Y3Fe5O12 garnet by rVV10 -> spin magnetic moment μ_S on the iron atom 3.49 μ_B [lab value: ordered moment 3.75 μB (garnet, for Fe, octahedral (a) site, polarized neutron diffraction)]